Computed values

CdTi4P4S (I4/mmm, No. 139) | DFT-PBEsol | unit-cell volume (Z = 2): 369.7 Å³
Mg2AgGaTe4 (I-42m, No. 121) | DFT-PBEsol | unit-cell volume (16 atoms): 505.3 Å³ | volume per atom: 31.58 Å³